r²SCAN gives LaGaN2 [P3121] a calculated band-gap energy of 3.03 eV.